Simulation summary

r2SCAN run on La4Zr3O12 (space group P-1) finished: rms displacement along one axis at 298 K (La) = 0.068 Å, rms displacement along one axis at 298 K (Zr) = 0.063 Å, rms displacement along one axis at 298 K (O) = 0.084 Å
r2SCAN+rVV10 run on Ag3Cr(NH3)6(CN)6·2H2O (space group P-1) finished: rms displacement along one axis at 298 K (Ag) = 0.208 Å, rms displacement along one axis at 298 K (Cr) = 0.135 Å, rms displacement along one axis at 298 K (C) = 0.184 Å, rms displacement along one axis at 298 K (O) = 0.194 Å, rms displacement along one axis at 298 K (N) = 0.186 Å, rms displacement along one axis at 298 K (H) = 0.250 Å
r2SCAN run on full-Heusler Fe2TaAl finished: rms displacement along one axis at 298 K (Fe) = 0.052 Å, rms displacement along one axis at 298 K (Ta) = 0.047 Å, rms displacement along one axis at 298 K (Al) = 0.059 Å
r2SCAN+U run on MnAlCrO4 (space group Imma) finished: rms displacement along one axis at 298 K (Mn) = 0.069 Å, rms displacement along one axis at 298 K (Al) = 0.061 Å, rms displacement along one axis at 298 K (Cr) = 0.057 Å, rms displacement along one axis at 298 K (O) = 0.067 Å